Calculated properties

- tetragonal Sc₂MgCBi (P4/mmm): DFT (r2SCAN) electronic density of states at the Fermi level N(EF) 0.37 per eV per atom
- orthorhombic LaFe₂Al₈ (Pbam): DFT (r2SCAN) electronic density of states at the Fermi level N(EF) 0.25 per eV per atom